compound	space group	system	theory	lattice thermal conductivity (a) [W/(m K)]	lattice thermal conductivity (b) [W/(m K)]	lattice thermal conductivity (c) [W/(m K)]
NaGdSe2	R-3m, #166	at 300 K	r²SCAN+rVV10	4.9	4.9	1.6